When orthorhombic KGaGeTe3 (Cmcm) is calculated with r2SCAN+rVV10, the interband transition threshold is 0.58 eV, the solar absorptance at zero transmittance is 63 %, the daylight transmission at 10 nm thickness is 38 %, the hyperbolic bandwidth is 0.00 eV and the average imaginary part of the interband relative permittivity (800–2500 nm) is 4.0. We ran r2SCAN+rVV10 on tetragonal ordered Cs0.5Li0.5Te (I-42d) and found that its modulus of the lithium nuclear quadrupole coupling e²Qq/h is 0.070 MHz, its highest pure quadrupole resonance frequency of lithium is 0.035 MHz and its Vzz at the Te nucleus is 74.0 ×10²¹ V/m². When Sr2AuZnSn2 (P-6m2) is calculated with r2SCAN meta-GGA, the DOS(EF) is 0.50 per eV per atom. When orthorhombic Zr5Si2Sb2 (Cmce) is calculated with r2SCAN meta-GGA (remark: metallic, and in good metals electrons carry most of the heat), the B/G ratio is 3.77, the longitudinal sound velocity is 4.91 km/s, the vt is 2.17 km/s, the average speed of sound is 2.45 km/s, the Debye temperature θD is 265 K and the lower limit of lattice thermal conductivity is 0.68 W/m·K. We ran r2SCAN meta-GGA on tetragonal Mg3RhCu2 (P4/mmm) and found that its unscreened Drude plasma energy is 6.54 eV, its lowest bare plasma energy over all polarisations is 6.33 eV, its lowest bulk plasmon energy is 14.28 eV, its −Re(ε)/Im(ε) at a wavelength of 633 nm is 1.4, its solar absorptance at zero transmittance is 24 % and its daylight transmission at 10 nm thickness is 34 %. We ran r2SCAN+rVV10 on monoclinic CdGa2Cl8 (C2/m) and found that its effective mass of holes in the b direction is 2.3 m_0, its hole mass 12° off [101] is 9.8 m_0 and its hole mass 27° off [10−1] is 11 m_0. When a tetragonal CdSnAs2(100)/tetragonal InGaAs2(001) [zincblende (100)] junction, lattice match 4 is calculated with r2SCAN+rVV10, the shortest interfacial contact distance is 2.42 Å. When Fm-3m Co2FeAl(111) on Fm-3m K2SnCl6(111) is calculated with r2SCAN+rVV10, the shortest interfacial contact distance is 2.37 Å and the interface dipole Δ is 0.14 eV.